Simulation summary

Formula	Symmetry	Functional	Remark	Result
chalcopyrite BeSnAs₂	-	r2SCANh	-	magnetic moment per formula unit 0.00 μB
Hf₆C₅	C2/m	DFT (r2SCAN)	-	net moment 0.00 μB/formula unit
UZrPN2	P3m1	DFT (r2SCAN)	-	net magnetic moment 0.00 μB/formula unit
SrCa₂O₃	C2/m	DFT (r2SCAN)	-	net magnetic moment 0.00 μB per formula unit
Ag₃NbS₄	I-42m	vdW-DF-cx	-	magnetic moment 0.00 μB/formula unit
Sc8Sn2Te	C2/m	DFT (r2SCAN)	-	magnetic moment per formula unit 0.00 μB
ZrTiSi2	Pmc21	DFT (r2SCAN)	-	total magnetic moment per formula unit 0.00 μ_B
C3N4	Cmcm	r2SCAN+rVV10	-	net magnetic moment 0.00 μB/formula unit
BaMg₂Si₂	I4/mmm	r2SCAN+rVV10	-	total magnetic moment 0.00 μB/formula unit
half-Heusler MgNiBi	-	DFT-PBE	-	net moment per formula unit 0.00 μB
TlRuCl6	R-3m	r2SCAN+rVV10	-	total magnetic moment 0.00 μB per formula unit
Y3BiS6	C2/m	r2SCAN+rVV10	-	net moment per formula unit 0.00 μB
V₁₀Ga₆C	P-31m	DFT (r2SCAN)	-	net moment 0.45 μB/formula unit
FeSb2	I4/mcm	hybrid DFT (HSE06)	-	magnetic moment per formula unit 2.99 μB
Ti₃MnS₆	R-3	WC	-	total magnetic moment per formula unit 2.94 μ_B
BaSm₂O₃	P-3m1	DFT (LDA)	another spin order may be lower	magnetic moment 11.41 μB per formula unit